First-principles data

Compound, Symmetry, Case, Method, Result
Sr4NiPt, #166, "wavelength: 633, thickness: 10", "PBEsol, for the best-conducting or the mean polarisation", energy of the lowest plasmon for the best-conducting or the mean polarisation 6.91 eV
wolframite-type MgMoO4, -, -, HSE06, "electronic permittivity 4.17; lowest optical vibration at Γ 104 cm⁻¹; highest vibration at Γ, with the longitudinal shift 955 cm⁻¹"
Na2TiCl4, #55, -, r²SCAN+U, density 2.44 g/cm³; energy above competing phases 7 meV/atom
AlB2-type VB2, P6/mmm, -, LDA (VWN), density of states within about 0.4 eV of the Fermi level 0.391 states/eV per atom